Simulation summary

With r²SCAN+rVV10, we obtain for CuTeCl$_{6}$ (C2) a conventional cell volume of 432.2 Å³ and a number of atoms in the cell of 16.